Calculated properties

crystal  space group  method  result
ZnLi2GeO4  I-4m2  DFT-r2SCAN  unit cell volume 141.8 Å³; number of formula units Z 2
ZrZnO3  R3c  DFT-PBEsol  cell volume V (hexagonal axes) 348.3 Å³; number of formula units Z 6